DFT (PBEsol) run on Sc6YGaO12 (R-3) finished: cell volume V (hexagonal axes, 60 atoms) = 712.4 Å³, volume per atom = 11.87 Å³
DFT (r2SCAN) run on monoclinic Sr₂CuNiCoFeN₄ (P2) finished: unit-cell volume (20 atoms) = 275.8 Å³
hybrid DFT (HSE06) run on trigonal hafnium tungstate (P3̄m1) finished: unit cell volume (11 atoms) = 192.6 Å³
PET-OMat-S (machine-learned potential) run on orthorhombic Rb₂FeSe₂ (Ibam) finished: volume of the unit cell (Z = 4) = 660.1 Å³